Computed values

When Rb$_{2}$NaNbS$_{4}$ (rubidium sodium niobium sulfide) (P-1) is calculated with DFT (r2SCAN), the r²SCAN bandgap excluding SOC is 2.51 eV. When U$_{2}$O(PO$_{4}$)$_{2}$ (Cmce) is calculated with r²SCAN+U, the per-atom electron population of the occupied O(2p) states is 4.8 and the centroid of the occupied O 2p PDOS (E$_{VBM}$ = 0) is -4.50 eV. We ran DFT (r2SCAN) on intermetallic AuAg$_{2}$ (C2/m) ((001) biaxial strain, ε = -2.25%) and found that its lowest ω$_{opt}$(Γ) (< 0 if imaginary) is 46.03 cm^-1. We ran hybrid DFT (HSE06) on a Zr-on-Y substitution in YScO$_{3}$ (yttrium scandium oxide) (Ibca) (8e site (0, 0.25, 0.04)) and found that its 300 K emission peak width (FWHM) for capture of a VBM hole by the 0 charge state is 0.72 eV. When NaEuMo$_{2}$O$_{8}$ (sodium europium molybdenum oxide) (I-4) is calculated with DFT (r2SCAN), the electron effective mass in the ab plane is 31 m0. When Y on Ba's site in BaPt2S3 (P41212) (in the growth that favours it most) is calculated with r²SCAN with HSE06 band edges, the E$_{form}$ (E$_{F}$ at midgap) is 1.99 eV. We ran DFT (r2SCAN) on LaMgPdSi2 (I-4m2) and found that its magnitude of e²qQ/h at the Mg site is 2.26 MHz, its highest ν$_{NQR}$(Mg) is 0.678 MHz, its principal EFG component V$_{zz}$ at the Pd site is -3.02 ×10²¹ V/m², its Pd quadrupolar asymmetry parameter η$_{Q}$ is 0.00, its magnitude of e²qQ/h at the Pd site is 48.1 MHz and its highest ν$_{NQR}$(Pd) is 14.4 MHz. We ran DFT (r2SCAN) on Sn2GeC5 (Amm2) and found that its mass per unit volume is 6.254 g/cc, its average nearest-neighbor distance is 1.838 Å, its lattice parameter a is 3.271 Å, its cell length b is 6.406 Å, its c-axis length is 9.380 Å and its average distance from the C site to its 4 nearest neighbors is 1.960 Å. We ran r²SCAN+rVV10 on intermetallic La$_{2}$NiRhBi$_{4}$ (P-4m2) and found that its occupied Rh 4d band centre relative to E$_{F}$ is -2.33 eV, its per-atom electron population of the occupied Bi(6s) states is 1.7, its occupied Bi 6s band centre relative to E$_{F}$ is -11.04 eV, its per-atom electron population of the occupied Bi(6p) states is 3.3 and its occupied Bi 6p band centre relative to E$_{F}$ is -2.78 eV. We ran DFT (r2SCAN) on Pt5GaBi (P4/mmm) and found that its volume is 17.5 Å³ per atom. We ran DFT (r2SCAN) on Ce6Mg23Sb (Fm-3m) and found that its per-atom electron population of the occupied Sb(5p) states is 3.7 and its occupied Sb 5p band centre relative to E$_{F}$ is -2.37 eV. We ran DFT (r2SCAN) on BaPd5 (P6/mmm) and found that its second-order elastic constant C$_{11}$ is 146 GPa, its second-order elastic constant C$_{12}$ is 81.3 GPa, its second-order elastic constant C$_{13}$ is 91.3 GPa, its second-order elastic constant C$_{33}$ is 202 GPa and its second-order elastic constant C$_{44}$ is 52.7 GPa. When intermetallic TiCrRhGa (F-43m) is calculated with DFT (r2SCAN), the K is 138 GPa. We ran r²SCAN+rVV10 on intermetallic K$_{2}$Ba$_{4}$Zn$_{5}$Sn$_{29}$ (R3m) and found that its formation energy is -0.28 eV atom⁻¹.